formula & space group & method & result \\
\hline
FeHf2ZrN5 & Cm & r2SCAN meta-GGA & unit-cell volume (Z = 16) 1704 Å³; volume per atom 11.83 Å³ \\
Mo2S3 & P21/m & HSE06 hybrid DFT & volume of the unit cell (Z = 2) 162.9 Å³; volume per atom 16.29 Å³ \\
AuB & P4/nmm & HSEsol & unit cell volume 47.97 Å³; number of formula units Z 2 \\
AcNiGe & P4/nmm & r2SCAN meta-GGA & volume of the unit cell 137.2 Å³; number of atoms in the cell 6 \\
Sm3Cu2CmO8 & P4mm & r2SCAN meta-GGA & unit-cell volume 184.0 Å³; number of atoms in the cell 14 \\
Ba2TiSnO6 & Pmm2 & HSE06 hybrid DFT & unit cell volume 134.5 Å³; number of formula units Z 1 \\
BeSnSb2 & I-42d & HSE06 hybrid DFT & unit-cell volume (16 atoms) 445.9 Å³ \\
CdCl2 (cadmium chloride) & R-3m & PET-MAD-S 1.6+D3(BJ) (machine-learned potential) & volume of the conventional unit cell (hexagonal axes, Z = 3) 222.1 Å³ \\
Ba2Ag2ZnO2Te2 & I4/mmm & r2SCAN+D3(BJ) & unit cell volume 392.6 Å³; number of atoms in the cell 18; volume per atom 21.81 Å³ \\
K2AgInBr6 & Fm-3m & DFT (PBEsol) & unit cell volume (40 atoms) 1268 Å³ \\
NiMo & Pm-3m & r2SCAN meta-GGA & conventional cell volume 26.29 Å³; number of atoms in the cell 2 \\
In6GaP7 & R3 & r2SCAN meta-GGA & unit cell volume (hexagonal axes) 1045 Å³; number of formula units Z 3 \\
Ti2TaGeSi5 & C2 & optB88-vdW & volume of the conventional unit cell 267.4 Å³; number of atoms in the cell 18; volume per atom 14.86 Å³ \\
CoCuAl & P3m1 & DFT (PBE) & unit cell volume (Z = 1) 37.29 Å³; volume per atom 12.43 Å³ \\
Ca4Os6O19 & I23 & r2SCAN meta-GGA & volume of the unit cell 744.1 Å³; number of formula units Z 2 \\
TiMoRu2 & P4/mmm & WC & conventional cell volume 57.35 Å³; number of atoms in the cell 4 \\